Computed values

[HSE06] Cu4GeSe8SnZn2 (#5), at 0.5 GPa: shortest Ge–X distance (X in the first shell) = 2.399 angstrom, longest Ge bond length in the first coordination shell = 2.400 angstrom